Simulation summary

formula & symmetry & system & method & remark & result \\
\hline
FeTi2O5 & Cmcm & (100) surface, ending in FeTi2O5 over FeTi2O5 & r2SCAN+U & - & Δz of surface Fe (positive away from the slab center) -0.10 Å; Δz of surface Ti (positive away from the slab center) -0.11 Å \\
BaAg2O2 & I41/amd & interstitial H, in equilibrium with the phases into which the crystal would decompose & r2SCAN with HSE06 band edges & further charges may be stable & defect formation energy E^f for a mid-gap Fermi level 1.67 eV \\
C32H16I2N8Sn & P-1 & - & DFT-HSE06 & - & calculated band gap Eg 1.4 eV \\
Ca2Os2O7 & Fd-3m & - & r2SCAN+U & - & density ρ 7.05 g/cc; formation energy with respect to competing phases 15 meV/atom \\
W3Te2Se4 & P-6m2 & substitutional fluorine on the tellurium site, at the allowed chemical potentials that minimize its formation energy & r2SCAN+rVV10 with HSE06 band edges & - & E_form at the VBM (q = +1) 0.63 eV; E_form at the VBM (q = 0) 1.67 eV; E_form at the VBM (q = -1) 3.04 eV \\
Ti5Si3 (0001)/cubic C (111) & - & - & r2SCAN+rVV10 with HSE06 band edges & this method failed a lab check: a barrier's change between two metals on one substrate & electron barrier height 3.98 eV; hole barrier height 1.32 eV \\
monoclinic FeAsO4 & - & - & r2SCAN+U and HSE06 & - & ion-clamped dielectric constant 3.71; phonon contribution to the static permittivity 5.92; index of refraction 1.93; refractive index anisotropy (Δn) 0.041; normal-incidence reflectivity from ε∞ 0.100; optical polarizability 8.53 Å³ per formula unit \\
Ba4TeSe3 & R-3m & - & DFT-r2SCAN & without LO-TO splitting & top zone-centre optical mode 158 1/cm \\
CdZn4O5 & I-4m2 & substitutional nitrogen on the oxygen site, Wyckoff 4f, x = 0, y = 0.5, z = 0.06 & r2SCAN with HSE06 band edges & - & zero-phonon line (ZPL) for hole capture at q = -1 1.64 eV; Franck–Condon relaxation energy on hole trapping by the -1 charge state 0.38 eV; average phonon energy ⟨ħω⟩ for hole trapping at a defect of charge -1 45 meV; Huang–Rhys factor (lower bound) for hole capture in the -1 charge state 8.3; classical hole capture barrier (q = -1) 1.05 eV; PL band maximum ħω_max for radiative capture of a VBM hole in charge state -1 1.26 eV \\
La5GaTe4 & I4/m & - & r2SCAN+rVV10 & - & reflectance at 450 nm 22 %; reflectance at 550 nm 28 %; reflectance at 633 nm 32 %; reflectance at 650 nm 33 % \\
Sc2FeAu & P4/mmm & - & DFT-r2SCAN & - & Sc 3d projected DOS at the Fermi level (states/eV per Sc atom) 0.61; Fe 3d projected DOS at the Fermi level (states/eV per Fe atom) 1.51; Au 5d projected DOS at the Fermi level (states/eV per Au atom) 0.080 \\
ZrSe3 & P21/m & at 300 K & r2SCAN+rVV10 & - & median mean free path Λ of thermal energy carriers 34 nm; median phonon group velocity (heat-carrying modes) 2.1 km/s; median phonon lifetime (heat-carrying modes) 15 ps \\
C10H14Cl2MnN2O2 & P-1 & - & r2SCAN+rVV10 & - & elastic constant C24 0.5 GPa; elastic constant C25 -2.7 GPa; elastic constant C26 -4.1 GPa; elastic constant C34 1.7 GPa; elastic constant C35 0.1 GPa; elastic constant C36 0.5 GPa \\
Li4BeCl6 & Cc & - & DFT-HSE06 & - & calculated minimum direct band gap 7.30 eV; calculated Eg (with SOC) 7.29 eV \\
BaGa4O7 & P63/m & - & DFT-r2SCAN & - & energy spacing of the two uppermost valence bands 0.00 eV \\
Mg2Rh9Ir & P4/mmm & - & DFT-r2SCAN & - & calculated band gap Eg 0.0 eV \\
Ti3Fe2Ag & P4/mmm & - & DFT-r2SCAN & - & plasma energy 3.60 eV; rms electron group velocity at EF 3.54 ×10⁵ m/s; product of resistivity and mean free path 14.9 ×10⁻¹⁶ Ω m²; smallest intraband plasma frequency 1.28 eV; largest principal plasma frequency 4.31 eV; ρ × λ (best axis) 10.6 ×10⁻¹⁶ Ω m² \\
Ta8Ru & R-3 & - & r2SCAN+rVV10 & - & calculated band gap Eg 0.0 eV \\
CsMo3S3 & P63/m & p-type transport & HSE06+SOC & - & largest ratio of power factor to scattering time at 600 K 1.7 ×10¹⁰ W/(m K² s); largest ratio of power factor to scattering time at 900 K 0.61 ×10¹⁰ W/(m K² s) \\
Sr2Pt2Si & C2/c & - & DFT-r2SCAN & - & elastic constant C11 123 GPa; elastic constant C12 51.1 GPa; elastic constant C13 55.1 GPa; elastic constant C22 101 GPa; elastic constant C23 48.5 GPa; elastic constant C33 133 GPa \\
Mg6GeO8 & Fm-3m & -4.5% biaxial strain in the (001) plane & DFT-HSE06 & - & calculated band gap Eg 6.5 eV \\
Sr2Sc2Bi2S & I4/mmm & - & r2SCAN+rVV10 & - & Vzz at the Sr nucleus -3.69 ×10²¹ V/m²; ηQ(Sr) 0.00; abs(CQ) for Sr 27.2 MHz; highest NQR transition frequency for Sr 4.54 MHz; Vzz at the Sc nucleus -6.07 ×10²¹ V/m²; ηQ(Sc) 0.40 \\
Ag2B2SeS3 & C2 & silver vacancy diffusion, ion charge: 1, path: the easiest that leads in all three directions & r2SCAN on a learned potential's paths & - & activation energy for migration in all three dimensions 0.45 eV \\
Ga2CrS4 & P-1 & at 300 K & r2SCAN+rVV10 & - & κ-weighted median phonon group velocity for transport along the most conductive direction 2.1 km/s; median lifetime of the phonons responsible for heat conduction along the easiest heat-flow direction 13 ps \\
HfGeTe4 bilayer & - & - & r2SCAN+rVV10 & - & layer-breathing force constant per unit area (Kz) 40.7 GPa/nm; interfacial shear stiffness 24.7 GPa/nm; vertical separation Δz from the lower layer's top atom to the upper layer's bottom atom 0.647 Å \\
HfNb2N & P4/nmm & - & vdW-DF & - & volume 16 Å3/atom \\
Y2Cu3Ga4Al & P-4m2 & - & DFT-r2SCAN & - & ε2 at 3 eV excluding the intraband (Drude) term 12; ε2 at 5 eV excluding the intraband (Drude) term 8.1 \\
K2NaInP2 & Ibam & - & r2SCAN+SOC & - & intrinsic a-axis conductivity normalised by the relaxation time τ at 900 K 0.00031 ×10¹⁸ per Ω m s; σbb/τ at zero doping and T = 900 K 0.00024 ×10¹⁸ per Ω m s; conductivity-to-relaxation-time ratio (undoped, c direction, 900 K) 0.00034 ×10¹⁸ per Ω m s \\
Sr3SiO5 & I4/mcm & electrons & HSE06+SOC & - & maximum power factor divided by relaxation time at room temperature with a Seebeck coefficient magnitude of at least 100 μV/K 2.6 ×10¹⁰ W/(m K² s); maximum power factor divided by relaxation time at 600 K with a Seebeck coefficient magnitude of at least 100 μV/K 19 ×10¹⁰ W/(m K² s) \\
YIn3S6 & P21/m & indium vacancy, Wyckoff site 2e at 0.6, 0.25, 0.17, growth conditions giving the lowest defect formation energy & r2SCAN with HSE06 band edges & further charges may be stable & E_form at the VBM (q = +1) 0.61 eV; E_form at the VBM (q = 0) 2.37 eV; E_form at the VBM (q = -1) 2.68 eV; E_form at the VBM (q = -3) 4.62 eV \\
SnO2 (100) deposited on HfSe2 (0001) & - & - & r2SCAN+rVV10 & - & work of separation (WoS) 0.32 J m-2; shortest nearest-neighbour distance across the interface 3.09 Å; interfacial dipole shift 0.63 eV \\
Hg2Cd3SeS4(100) slab & I-4m2 & - & r2SCAN+rVV10 & - & surface energy 0.5 J m-2 \\